## YbAg5 (P6_3mc, no. 186)
DFT-r2SCAN results
unit cell volume: 235.4 Å³
number of formula units Z: 2

## NbV2W9 (Immm, no. 71)
DFT-r2SCAN results
unit cell volume (Z = 2): 374.3 Å³